Calculated properties

PET-OMAD-S (machine-learned potential) run on rhombohedral Ga₃Al₅As₈ (space group R3m, rhombohedral) finished: volume of the conventional unit cell (hexagonal axes) = 1097 Å³, number of atoms in the cell = 48
DFT-r2SCAN run on tetragonal Hf₂ZrSiO₈ (space group I4̄2m, tetragonal) finished: volume of the conventional unit cell = 255.1 Å³, number of atoms in the cell = 24
DFT-PBE run on monoclinic NaLi₃H₈O₄Cl₄ (space group C2/m, monoclinic) finished: volume of the conventional unit cell = 495.6 Å³, number of atoms in the cell = 40
SevenNet-l3i5 (machine-learned potential) run on CsMg2Cu2As3 (space group Pmmm) finished: volume of the conventional unit cell = 191.3 Å³, number of atoms in the cell = 8, volume per atom = 23.92 Å³
rVV10 run on trigonal Hf₂TiS₂Se₄ (space group P3m1, trigonal) finished: volume of the conventional unit cell (Z = 1) = 213.4 Å³
DFT-r2SCAN run on Cs3CuBr2F3 (space group C2/m) finished: volume of the conventional unit cell (18 atoms) = 511.9 Å³
DFT (LDA) run on Al2Co (space group P4/mmm) finished: volume of the conventional unit cell (3 atoms) = 42.49 Å³
DFT-r2SCAN run on orthorhombic Ba₂ZnTeF₄ (space group Pmn2₁, orthorhombic) finished: volume of the conventional unit cell = 710.1 Å³, number of formula units Z = 4
DFT-PBEsol run on hexagonal NbMo₂Co₃ (space group P6̄m2, hexagonal) finished: volume of the conventional unit cell = 78.64 Å³, number of atoms in the cell = 6
SevenNet-l3i5 (machine-learned potential) run on Na5InO4 (space group P2/m) finished: volume of the conventional unit cell = 136.0 Å³, number of formula units Z = 1
MACE-MPA-0 (machine-learned potential) run on trigonal NaAu₃Se₂ (space group P3̄m1, trigonal) finished: volume of the conventional unit cell (6 atoms) = 166.7 Å³, volume per atom = 27.78 Å³
DFT (LDA) run on beta-zirconium nitride chloride finished: volume of the conventional unit cell (hexagonal axes) = 295.2 Å³, number of atoms in the cell = 18, volume per atom = 16.40 Å³